First-principles data

With DFT (r2SCAN), we obtain for Rb$_{2}$Bi$_{2}$Se$_{3}$O$_{9}$F$_{2}$ [Cm] a vibrational entropy (50 K) of 72 J/(mol K), a vibrational entropy (100 K) of 191 J/(mol K), a vibrational entropy (200 K) of 378 J/(mol K), a vibrational entropy (298 K) of 517 J/(mol K), a vibrational entropy (600 K) of 796 J/(mol K) and a vibrational entropy (1000 K) of 1017 J/(mol K).